With optPBE-vdW, we obtain for intermetallic Nb2CuSn (space group P4/mmm, #123) a conventional cell volume of 70.17 Å³ and a number of atoms in the cell of 4.